{"compound": "Ga5Mn2Ti", "space_group": "I4/mmm", "method": "PBEsol", "cell volume V [Å³]": 222.6, "number of atoms in the cell": 16, "volume per atom [Å³]": 13.91}
{"compound": "Cu2Rb2STe", "space_group": "Amm2", "method": "SCAN", "volume of the conventional unit cell [Å³]": 406.9, "number of formula units Z": 2}
{"compound": "Al3Cu2Pt", "space_group": "P-3m1", "method": "optB86b-vdW", "unit-cell volume [Å³]": 81.84, "number of formula units Z": 1}
{"compound": "Hf4N3O", "space_group": "Cmmm", "method": "r2SCAN", "unit-cell volume [Å³]": 186.6, "number of formula units Z": 2, "volume per atom [Å³]": 11.66}